DFT results

MgGeN2 in I-42d was studied in LDA, where its unit cell volume (Z = 4) equals 183.8 Å³.
Within r2SCAN+rVV10, MgCu2GeTe4 in I-42m is found to have a unit cell volume of 448.3 Å³ and a number of atoms in the cell of 16.
Within r2SCANh, Ti2Al5NaO12 in Pbam is found to have a unit cell volume of 402.8 Å³ and a number of atoms in the cell of 40.
MoTi in Pm-3m was studied in r2SCAN, where its unit cell volume equals 31.33 Å³ and its number of formula units Z equals 1.